DFT results

Within DFT-PBEsol, ZrIn<sub>3</sub>Sc<sub>3</sub>Se<sub>8</sub> in R-3m is found to have a calculated energy gap of 0.00 eV.

Ge<sub>4</sub>Te<sub>3</sub>S in R3m was studied in r²SCAN+rVV10, where its shear elastic modulus equals 24 GPa and its tensile modulus equals 60 GPa.

Within DFT-HSE06, Ta<sub>3</sub>KO<sub>8</sub> in P2<sub>1</sub>/c is found to have a calculated direct gap E<sub>g</sub>^dir of 5.11 eV.

Within DFT-r2SCAN, Al<sub>5</sub>Co<sub>6</sub>Hf in Cmmm is found to have a mean Bader basin volume V<sub>Bader</sub> of Hf of 12.0 Å3, a mean Bader basin volume V<sub>Bader</sub> of Co of 17.5 Å3 and a mean Bader basin volume V<sub>Bader</sub> of Al of 5.9 Å3.

Within DFT-r2SCAN, TaZrMg<sub>2</sub>N<sub>4</sub> in P2/m is found to have a bulk modulus B of 211 GPa.

Within r²SCAN+rVV10, AlN(0001)A (P6<sub>3</sub>mc)/LiRhO<sub>2</sub>(0001) (R-3m) is found to have a separation work of 3.36 J m⁻², a d<sub>min</sub> (film–substrate) of 1.82 Å and an interface dipole Δ of 2.98 eV.

Within HISS, CaMgRh2N2 in Fmmm is found to have a near-Fermi-level density of states (DOS, window half-width ≈ 0.4 eV) of 0.297 states/eV per atom, a highest phonon frequency at q = 0 for the cell used in the calculation of 871.4 cm^-1 and an excess enthalpy over a mechanical mixture of P42/mmc CaRhN and P42/mmc MgRhN of 31.01 meV atom⁻¹.

Ga<sub>2</sub>PbTe<sub>4</sub> in Cccm was studied in DFT-PBEsol, where its bulk modulus B equals 31 GPa.

Within r²SCAN+rVV10, C4H8N4 in P21/c is found to have a single-crystal elastic constant C44 of 10.9 GPa, a single-crystal elastic constant C55 of 7.7 GPa, a single-crystal elastic constant C66 of 3.9 GPa, a single-crystal elastic constant C15 of 3.9 GPa, a single-crystal elastic constant C25 of 0.8 GPa and a single-crystal elastic constant C35 of 1.0 GPa.

GaCa<sub>2</sub>Ge in P2<sub>1</sub>/m was studied in DFT-r2SCAN, where its average interband contribution to Im(ε) in the 800–2500 nm range equals 7.1.

Ta<sub>3</sub>NpK<sub>2</sub>O<sub>12</sub> in R-3m was studied in DFT-r2SCAN, where its electron density-of-states effective mass equals 39 m0, its effective density of states at the conduction band edge at 300 K equals 6.1e+21 cm^-3, its E<sub>CB2</sub> − E<sub>CB1</sub> equals 0.55 eV, its effective hole mass equals 2.8 m0, its density-of-states mass m<sub>d</sub>* for holes equals 5.2 m0 and its effective DOS N<sub>v</sub> (T = 300 K) equals 3e+20 cm^-3.

The Be<sub>Al</sub>-Be<sub>Al</sub> complex in zinc-blende AlAs in F-43m was studied in DFT-r2SCAN, where its association energy (positive if bound) for Be<sub>Al</sub><sup>-</sup> + Be<sub>Al</sub><sup>-</sup> ⇌ (Be<sub>Al</sub>-Be<sub>Al</sub>)<sup>2-</sup> equals -0.39 eV.